formula & symmetry & functional & result \\
\hline
tetragonal HgCd$_{35}$Te$_{24}$Se$_{12}$ & P$\bar{4}$m2, #115 & r2SCAN+rVV10 & unit cell volume 2319 Å³; number of atoms in the cell 72 \\
hexagonal ErSi$_2$ (erbium disilicide) & P6/mmm, #191 & r2SCANh & unit cell volume (3 atoms) 55.23 Å³ \\
Ca8Pt7VF48 & R-3 & r2SCAN0 & unit cell volume (hexagonal axes) 2865 Å³; number of atoms in the cell 192; volume per atom 14.92 Å³ \\
orthorhombic TaVPt$_4$ & Pmmm, #47 & r²SCAN & unit cell volume 91.26 Å³; number of formula units Z 1 \\
monoclinic V$_2$Ti$_3$Si$_4$ & P2$_1$/c, #14 & PET-OMAD-S (machine-learned potential) & unit cell volume 253.8 Å³; number of atoms in the cell 18 \\
2H-aluminum nitride & - & GGA-PBEsol & unit cell volume 42.14 Å³; number of formula units Z 2 \\
cubic NaSrSnNbO$_6$ & F$\bar{4}$3m, #216 & r²SCAN & unit cell volume (40 atoms) 514.4 Å³; volume per atom 12.86 Å³ \\
monoclinic MgNi$_2$O$_3$ & C2/m, #12 & GGA-PBEsol & unit cell volume 107.2 Å³; number of formula units Z 2 \\
tetragonal MgBe$_2$ZnS$_4$ & P$\bar{4}$2m, #111 & r²SCAN & unit cell volume 140.7 Å³; number of atoms in the cell 8 \\
orthorhombic CoOsP & Pnma, #62 & r²SCAN & unit cell volume 154.8 Å³; number of formula units Z 4 \\
monoclinic Ti$_2$GeSi$_3$ & C2, #5 & r²SCAN & unit cell volume 173.1 Å³; number of atoms in the cell 12 \\
trigonal MgGeN$_2$ (magnesium germanium nitride) & P3m1, #156 & MACE-MPA-0 (machine-learned potential) & unit cell volume 49.99 Å³; number of atoms in the cell 4; volume per atom 12.50 Å³ \\
Hf5FeZn4 & P4/mmm & r²SCAN & unit cell volume 173.3 Å³; number of formula units Z 1; volume per atom 17.33 Å³ \\
tetragonal Sc$_4$SiSe$_3$ & I4/mmm, #139 & r2SCAN-L & unit cell volume (16 atoms) 326.2 Å³ \\
trigonal CdGeNAs & P3m1, #156 & GGA-PBE & unit cell volume 80.36 Å³; number of atoms in the cell 4 \\
HgSeO₂F & P1̄, no. 2 & r2SCAN+rVV10 & unit cell volume 178.8 Å³; number of atoms in the cell 10 \\
tetragonal HfMoNi$_2$Ge$_4$ & P4mm, #99 & r²SCAN & unit cell volume (8 atoms) 119.5 Å³; volume per atom 14.93 Å³ \\
tetragonal YPd$_7$P$_2$ & I4/mmm, #139 & r²SCAN & unit cell volume (Z = 2) 320.0 Å³ \\
V2GaSn2 & Cmce & r²SCAN & unit cell volume (Z = 8) 713.2 Å³ \\
rhombohedral NaBiSe$_2$ & R$\bar{3}$m, #166 & r²SCAN & unit cell volume (hexagonal axes, Z = 3) 322.8 Å³ \\
Ba8Si3GeO16 & Pm & SevenNet-0 (machine-learned potential) & unit cell volume 473.9 Å³; number of atoms in the cell 28 \\
B2 nickel monoaluminide & Pm$\bar{3}$m, #221 & SevenNet-l3i5 (machine-learned potential) & unit cell volume (Z = 1) 24.04 Å³ \\
Al5Ge3 & Pmma & r²SCAN & unit cell volume 598.4 Å³; number of formula units Z 4; volume per atom 18.70 Å³ \\
Cs2Al2N2S & C2/m & PET-OMAD-S (machine-learned potential) & unit cell volume 283.4 Å³; number of atoms in the cell 14 \\